Calculated properties

We ran r2SCAN+rVV10 on AgTe2Tm (Pmc21) (remark: 4f moments left out) and found that its magnetic moment is 0.00 μB/formula unit.

When WTi2VO8 (Cmmm) is calculated with optPBE-vdW (remark: not the ground state), the total magnetic moment per formula unit is 2.92 μB.

We ran r2SCAN+rVV10 on Br2Gd2N (R-3m) and found that its net magnetic moment is 14.63 μB/formula unit.

We ran DFT-r2SCAN on Na4Zn3Ni9O16 (P2/m) (remark: the magnetic order is undecided) and found that its magnetic moment per formula unit is 6.00 μB.

We ran r2SCAN+rVV10 on Y3AsTe2 (C2/m) and found that its total spin moment per formula unit is 0.00 μB.

When AuPS4 (P-1) is calculated with rev-vdW-DF2, the magnetic moment is 0.00 μB per formula unit.

When Co4Ni3Pt3 (P3m1) is calculated with DFT-HSE06 (remark: another spin order may be lower), the magnetic moment per formula unit is 11.68 μB.

When CrRhTe2 (P-3m1) is calculated with DFT-r2SCAN, the net magnetic moment is 0.00 μB/formula unit.

When KCu4S4 (I4/mmm) is calculated with DFT-r2SCAN, the net moment per formula unit is 0.00 μB.

We ran DFT-r2SCAN on zinc diarsenide (Pna21) and found that its magnetic moment is 0.00 μB per formula unit.

When Ca2GaLi (Fm-3m) is calculated with DFT-PBE, the total spin moment is 0.00 μB/formula unit.

We ran DFT-PBEsol on CHf4N4V (R3m) and found that its net magnetic moment is 0.00 μB/formula unit.

When IrMn (P4/mmm) is calculated with DFT-HSE06, the magnetic moment is 0.00 μB/formula unit.

We ran DFT-r2SCAN on Ca5FISi2 (I4/mcm) and found that its total magnetic moment is 0.00 μB/formula unit.

We ran DFT (LDA) on Cr2NbO8Ti (Cmmm) (remark: another spin order may be lower) and found that its magnetic moment is 5.00 μB per formula unit.

When F6MoSr (R-3) is calculated with DFT-PBEsol, the total magnetic moment is 2.0 μB/formula unit.

We ran DFT (LDA) on Al4AuMn (I422) (remark: another spin order may be lower) and found that its magnetic moment is 1.93 μB/formula unit.

We ran r2SCAN+rVV10 on Br2K (I4/mmm) and found that its magnetic moment per formula unit is 0.00 μB.

We ran DFT-r2SCAN on CaLa2Ni6Pt3 (R-3m) and found that its total spin moment per formula unit is 1.81 μB.

When Al2As4CaSn (I-42m) is calculated with r2SCAN+rVV10, the total spin moment is 0.00 μB/formula unit.

We ran DFT-PBE on AlCoCu2 (R3m) (remark: another spin order may be lower) and found that its magnetic moment is 1.12 μB/formula unit.

When CaMoB4 (P6/mmm) is calculated with DFT-PBEsol, the total spin moment is 0.00 μB/formula unit.

When BaSc2Sn3 (C2/m) is calculated with DFT-r2SCAN (remark: the magnetic order is undecided), the total magnetic moment is 0.53 μB per formula unit.

We ran DFT-PBEsol on Ni2Pt2Rh (C2/m) (remark: another spin order may be lower) and found that its net magnetic moment is 2.00 μB per formula unit.